First-principles data

triclinic Bi4Pb7Te13 (P-1) (temperature: 600, carriers: electrons, doping: 19) was studied in r2SCAN, where its Fröhlich scattering fraction for electrons in the impurity-free crystal at 600 K equals 90 %, its intrinsic electron–polar-phonon scattering rate at 600 K equals 93.2 per ps, its electron DP constant equals 1.7 eV and its ε∞ (AMSET input) equals 23.9.

Within AMSET without the carriers' screening of phonons (r2SCAN's bands fitted to HSE06's, with spin-orbit coupling), pyrite-type MgSe2 is found to have a Fröhlich scattering fraction for electrons in the impurity-free crystal at 600 K of 96 %, a ratio of the maximum n-type power factor along the best axis to the worst-axis power factor at the same carrier concentration (AMSET, 600 K) of 1.0, a (S²σ)_max along the best-performing axis (n-type, T = 600 K, AMSET) of 17.3 μW/(cm K²), an electrical conductivity σ calculated with AMSET for 10¹⁹ cm⁻³ electron doping at 600 K of 17 S/cm and an electron mobility at n = 10¹⁹ cm⁻³ and 600 K (AMSET) of 11 cm²/(V s).

Within AMSET without the carriers' screening of phonons (r2SCAN's bands fitted to HSE06's, with spin-orbit coupling), monoclinic AuCu8Ag3O6 (C2/m) is found to have a Fröhlich scattering fraction for electrons in the impurity-free crystal at 600 K of 86 %, a ratio of the maximum n-type power factor along the best axis to the worst-axis power factor at the same carrier concentration (AMSET, 600 K) of 2.6, a (S²σ)_max along the best-performing axis (n-type, T = 600 K, AMSET) of 10.0 μW/(cm K²), an electrical conductivity σ calculated with AMSET for 10¹⁹ cm⁻³ electron doping at 600 K of 12 S/cm and an electron mobility at n = 10¹⁹ cm⁻³ and 600 K (AMSET) of 7 cm²/(V s).

rhombohedral Sn2Ge3Te5 (R3m) (temperature: 600, bands: hse06, carriers: electrons, doping: 19) was studied in AMSET without the carriers' screening of phonons (r2SCAN's bands fitted to HSE06's, with spin-orbit coupling), where its Fröhlich scattering fraction for electrons in the impurity-free crystal at 600 K equals 77 %, its intrinsic electron–polar-phonon scattering rate at 600 K equals 35.7 per ps, its electrical conductivity σ calculated with AMSET for 10¹⁹ cm⁻³ electron doping at 600 K equals 274 S/cm and its Seebeck coefficient calculated with AMSET at 600 K and an electron concentration of 10¹⁹ cm⁻³ equals -321 μV/K.